{"formula": "Zr2BS", "sg": "P6_3/mmc", "xc": "r2SCAN", "shear modulus [GPa]": 108, "Young's modulus [GPa]": 260, "Poisson ratio": 0.21, "density [g/cm³]": 5.65, "hydrostatic bulk modulus [GPa]": 148, "universal anisotropy index": 0.04}
{"formula": "MnCoNi6", "sg": "Pmm2", "xc": "PBEsol", "lattice constant a [Å]": 4.009, "lattice constant b [Å]": 4.934, "lattice constant c [Å]": 4.289, "density [g/cm³]": 9.122, "mean distance to the nearest neighbour [Å]": 2.438}
{"formula": "Ba2AuBi", "sg": "Fm-3m", "xc": "r2SCAN's bands fitted to HSE06's (with spin-orbit coupling)", "band gap of the bands used, in HSE06 with spin-orbit coupling [eV]": 0.56}
{"formula": "Y3Fe8Co", "sg": "R-3m", "xc": "r2SCAN", "magnetisation [T]": 1.18, "spin polarisation at Fermi level [%]": -48}
{"formula": "NiAl8", "sg": "I4/mmm", "xc": "r2SCAN", "plasma frequency [eV]": 8.16, "rms Fermi velocity [×10⁵ m/s]": 9.60, "resistivity times mean free path [×10⁻¹⁶ Ω m²]": 7.58, "lowest plasma frequency [eV]": 7.72, "highest plasma frequency [eV]": 8.97, "resistivity times mean free path along best axis [×10⁻¹⁶ Ω m²]": 6.29}
{"formula": "Ni3Te2", "sg": "P2_1/m", "xc": "r2SCAN", "remark": "metallic, and in good metals electrons carry most of the heat", "bulk over shear modulus": 2.09, "longitudinal sound speed [km/s]": 3.93, "transverse sound speed [km/s]": 2.12, "mean sound speed [km/s]": 2.37, "Debye temperature [K]": 273, "minimum lattice thermal conductivity [W/(m K)]": 0.68}
{"formula": "Be2SnGeAs4", "sg": "I-4", "xc": "GW (G0W0@r2SCAN)", "calculated least direct gap [eV]": 1.80, "quasiparticle weight at valence top": 0.78, "quasiparticle weight at conduction bottom": 0.79, "calculated band gap with spin-orbit coupling [eV]": 1.40, "calculated least direct gap with spin-orbit coupling [eV]": 1.70}
{"formula": "ScInO3", "sg": "P6_3/mmc", "case": "temperature: 300 K", "xc": "r2SCAN", "lattice thermal conductivity within one 100 nm grain (a) [W/(m K)]": 10, "lattice thermal conductivity within one 100 nm grain (b) [W/(m K)]": 10, "lattice thermal conductivity within one 100 nm grain (c) [W/(m K)]": 5.8}
{"formula": "Pnma MoO3(100) covered by P2_13 CoSi(110)", "xc": "r2SCAN+rVV10", "remark": "this method failed a lab check: work of separation", "work of separation [J/m²]": 1.27}
{"formula": "Sr3Rh2PaO9", "sg": "C2/m", "xc": "r2SCAN", "sizes of spin moments (with spin-orbit coupling, Rh) [μB]": 0.25}
{"formula": "RuCuGa2", "sg": "Fm-3m", "xc": "LDA", "volume [Å³ per atom]": 12.9}
{"formula": "P6_3mc ZnO(10-10) covered by I4_1/amd CaCrO4(110)", "xc": "r2SCAN+rVV10", "work of separation [J/m²]": 0.719, "shortest distance across [Å]": 1.99, "interface dipole [eV]": -0.0443}
{"formula": "ZrCl", "sg": "R-3m", "xc": "HSE06 + SOC", "undoped conductivity over relaxation time (a, 300 K) [×10¹⁸ per Ω m s]": 21, "undoped conductivity over relaxation time (a, 600 K) [×10¹⁸ per Ω m s]": 28, "undoped conductivity over relaxation time (a, 900 K) [×10¹⁸ per Ω m s]": 35, "undoped conductivity over relaxation time (c, 300 K) [×10¹⁸ per Ω m s]": 0.56}
{"formula": "MnCo3Pd", "sg": "Imm2", "xc": "PBEsol", "remark": "doubtful", "longest distance from Mn to its first shell of neighbours [Å]": 2.584}
{"formula": "delafossite YCuO2", "sg": "R-3m", "case": "free carriers (electrons)", "xc": "r2SCAN + SOC", "Seebeck coefficient at 300 K (doping 1e+18 per cm³) [μV/K]": -556, "Seebeck coefficient at 300 K (doping 1e+19 per cm³) [μV/K]": -359, "Seebeck coefficient at 300 K (doping 1e+20 per cm³) [μV/K]": -174, "Seebeck coefficient at 300 K (doping 1e+21 per cm³) [μV/K]": -57}
{"formula": "P4_2/mnm GeO2(100) covered by P3_121 Te(10-10)", "xc": "r2SCAN+rVV10", "work of separation [J/m²]": 0.33, "shortest distance across [Å]": 3.15, "interface dipole [eV]": -0.89}